First-principles data

compound  symmetry  case  theory  remark  result
silver hafnium chloride (Ag2HfCl6)  P-31m  2D slab, 2-layer slab  rVV10  -  E_vac − E_VBM 7.0 eV
GeTaF7  P2_1  -  r2SCAN+rVV10  -  bandgap pressure coefficient αP -48.5 meV/GPa; calculated dE_g/d ln V 1.32 eV; calculated V(∂Eg^dir/∂V) 1.19 eV; K 27.2 GPa
thallium cobalt iodide (Tl2CoI4)  P2_1/m  -  r2SCAN+U+rVV10  -  mean net atomic charge of Tl from Bader analysis 0.63 e; mean net atomic charge of Co from Bader analysis 0.87 e; mean net atomic charge of I from Bader analysis -0.53 e
ZrSi on ZnS(110)  -  -  r2SCAN with HSE06 band edges  this method failed a lab check: a barrier's change between two contacts on one III–V crystal; this method failed a lab check: a barrier's change between two nitrides or other such compounds on Si or Ge  ΦBn 0.89 eV; ΦBp 2.47 eV
dilithium tartrate (C4H4Li2O6)  Cc  -  r2SCAN+rVV10  -  stiffness coefficient c46 2.1 GPa
Cu2CdPbS2Te2  Fmm2  2 GPa  DFT-LDA  without LO-TO splitting  top zone-centre optical mode 300 cm⁻¹
AgMn4O8  I4/m  -  r²SCAN  -  magnetization M 0.0 μB/atom
Sr2InReO6  P21/c  -  r²SCAN  -  300 K effective density of valence-band states NV 1.1e+20 per cm³; E(VB) − E(VB−1) in the spin channel of the valence-band maximum 0.00 eV; splitting between the highest spin-up and highest spin-down valence states 2.58 eV
epsilon-silver vanadium oxide  C2/m  oxygen-site nitrogen (N_O), 4i position, fractional coordinates 0.32, 0, 0.36  r2SCAN with HSE06 band edges  further charges may be stable  unpaired-spin count for q = +2 1; unpaired-spin count for q = -1 0.00
CdCON2H4Cl2  P-1  cadmium-site europium (Eu_Cd), in equilibrium with the competing phases the host would decompose into  r2SCAN+rVV10 with HSE06 band edges  -  defect formation energy with EF halfway between the VBM and CBM 0.65 eV
thallium strontium manganese fluoride (Tl4SrMn3F12)  Im-3m  (310) slab, top layer F (out of 3 F), then F, from the bulk band edges  r2SCAN+U  -  E_vac − E_VBM 4.8 eV
ZnCd3SeTe3  Pmm2  -  DFT-LDA  without LO-TO splitting  top zone-centre optical mode 192 cm⁻¹